Compound	Symmetry	Method	Result
ZrHf2O6	C222	SevenNet-l3i5 (machine-learned potential)	volume of the unit cell 458.7 Å³; number of formula units Z 2
MgCd<sub>2</sub>SeTe<sub>2</sub>	P3m1	DFT-LDA	volume of the unit cell 182.3 Å³; number of atoms in the cell 6